Simulation summary

the rutile-type IrO₂(100)/monoclinic Lu₂SiO₅(201̄) interface was studied in r²SCAN+rVV10, where its d_min (film–substrate) equals 1.98 Å and its interface dipole equals 0.739 eV.

P-3m1 HfTe2(0001) on Fm-3m Na2Te(111) was studied in r²SCAN+rVV10, where its d_min (film–substrate) equals 3.15 Å and its interface dipole equals 0.539 eV.

the L12 ScRh₃(110)/tetragonal InGaP₂(100) [zincblende (110)] interface was studied in r²SCAN+rVV10, where its d_min (film–substrate) equals 2.16 Å and its interface dipole equals -0.68 eV.

Within r²SCAN+rVV10, P4/mmm MnPt(110) on P3121 Se(10-10) is found to have a d_min (film–substrate) of 2.38 Å and an interface dipole of -0.26 eV.